Computed values

- Ba2YCoO5 (space group P21/c): r²SCAN+U energy above hull 2 meV/atom, density 5.59 g/cm³
- BaLaSi4N7 (space group P63mc): r2SCAN meta-GGA rms displacement at 298 K (Ba, c) 0.076 Å, rms displacement at 298 K (Ba, perpendicular to c) 0.080 Å, rms displacement at 298 K (La, c) 0.062 Å, rms displacement at 298 K (La, perpendicular to c) 0.067 Å, rms displacement at 298 K (Si, c) 0.059 Å, rms displacement at 298 K (Si, perpendicular to c) 0.062 Å